| formula | space group | theory | remark | result |
|---|---|---|---|---|
| indium aluminum nitride (InAl₄N₅) | P2₁ | HSE06 | - | volume of the conventional unit cell (20 atoms) 224.6 Å³ |
| intermetallic ScPd | Cmmm | CHGNet 0.3.0 (machine-learned potential) | - | unit-cell volume 72.79 Å³; number of formula units Z 2 |
| lanthanum aluminium oxide | Imma | PBEsol | - | unit cell volume 215.8 Å³; number of atoms in the cell 20; volume per atom 10.79 Å³ |
| lanthanum copper rhodium germanide (LaCuRhGe₂) | I-4m2 | r²SCAN+rVV10 | - | volume of the unit cell 184.1 Å³; number of atoms in the cell 10 |
| Y4TiN5 | I4/mmm | r2SCAN | - | volume of the conventional unit cell 273.0 Å³; number of formula units Z 2 |
| Ti3CN2 | P-3m1 | PET-OMat-S (machine-learned potential) | - | unit cell volume (Z = 1) 58.88 Å³ |
| Ta₃Co₃Ge₂Si | P-6 | MACE-MPA-0 (machine-learned potential) | - | conventional cell volume 124.3 Å³; number of atoms in the cell 9 |
| α-ditantalum carbide | P-3m1 | PW91 | - | conventional cell volume (Z = 1) 42.11 Å³ |
| Nb6Si3S3Te2Se | P31m | r²SCAN+D3(BJ) | - | unit-cell volume 305.7 Å³; number of formula units Z 1; volume per atom 20.38 Å³ |
| WTeS | Pnnm | r²SCAN+rVV10 | - | unit cell volume (Z = 4) 262.1 Å³; volume per atom 21.84 Å³ |
| zinc cadmium sulfide (ZnCd₃S₄) | I-42m | HSE06 | - | unit cell volume 384.2 Å³; number of formula units Z 2; volume per atom 24.01 Å³ |
| francium thallium indium bromide (Fr₂TlInBr₆) | Fm-3m | PBEsol | - | volume of the unit cell (40 atoms) 1522 Å³; volume per atom 38.05 Å³ |
| phosphorus(III) oxide | Fd-3m | r²SCAN+D4 | - | volume of the unit cell (80 atoms) 1364 Å³; volume per atom 17.05 Å³ |
| Ag2PdBr4 | P4/mmm | RPBE | - | cell volume V 209.7 Å³; number of atoms in the cell 7 |
| intermetallic VCrW | I4mm | SevenNet-l3i5 (machine-learned potential) | - | cell volume V (Z = 2) 81.63 Å³; volume per atom 13.60 Å³ |
| Zr4Ni4GeSi3 | Pm | PBEsol | - | unit-cell volume (12 atoms) 177.2 Å³ |
| lithium metaborate | Pnma | r²SCAN+rVV10 | - | unit cell volume (Z = 4) 148.8 Å³ |
| Pb₃ZnSe₂Te₂ | Pmm2 | r2SCAN | doubtful: two programs disagree under PBEsol | volume of the unit cell (8 atoms) 249.3 Å³ |
| Cu2InBSe4 | I-4 | PET-OMAD-S (machine-learned potential) | - | unit-cell volume (16 atoms) 322.5 Å³ |
| strontium tantalum copper arsenide (SrTaCu₂As₃) | P4₂/mnm | r2SCAN | - | volume of the conventional unit cell 605.9 Å³; number of formula units Z 4; volume per atom 21.64 Å³ |
| calcium nickel chloride (CaNiCl₄) | I4/mcm | AM05 | - | cell volume V (Z = 4) 526.7 Å³ |
| wurtzite HgSe | P63mc | vdW-DF3-opt1 | - | volume of the conventional unit cell 117.7 Å³; number of formula units Z 2 |
| wurtzite aluminium nitride | - | PET-OMAD-S (machine-learned potential) | - | volume of the unit cell (4 atoms) 41.86 Å³ |
| AlBrI₂ | P-1 | HSE06+D3 | - | unit cell volume (Z = 2) 343.4 Å³ |
| Ni2In3 | P-3m1 | PET-OMat-S (machine-learned potential) | - | conventional cell volume (5 atoms) 90.90 Å³; volume per atom 18.18 Å³ |
| intermetallic Mg₂CoZn₂Hg | C2/m | HSE06 | - | unit cell volume 198.2 Å³; number of atoms in the cell 12; volume per atom 16.52 Å³ |
| dibismuth tritelluride | R-3m | LDA | - | unit-cell volume (hexagonal axes, Z = 3) 497.3 Å³ |
| magnesium monosulfide | P4/m | r²SCANh | - | volume of the unit cell (Z = 39) 1418 Å³; volume per atom 18.18 Å³ |
| AgGeSiP3 | P1 | SG4 | - | cell volume (6 atoms) 117.8 Å³ |
| Cs8Au3 | Pm-3m | r2SCAN | - | cell volume V 684.1 Å³; number of atoms in the cell 11 |
| Cd3ZnSe4 | P-43m | SevenNet-0 (machine-learned potential) | - | cell volume V 226.3 Å³; number of formula units Z 1; volume per atom 28.29 Å³ |
| YBiO4 | P2/c | r²SCAN+D3(BJ) | - | unit cell volume 156.1 Å³; number of formula units Z 2; volume per atom 13.01 Å³ |